First-principles data

Within PBEsol, μ-Fe7Nb6 (space group R-3m, No. 166) (remark: other calculations of this phase find no net moment) is found to have a magnetic moment of 7.13 μB per formula unit.
Mg3GeS4 (space group R3m, No. 160) was studied in HSE06, where its magnetic moment equals 0.00 μB per formula unit.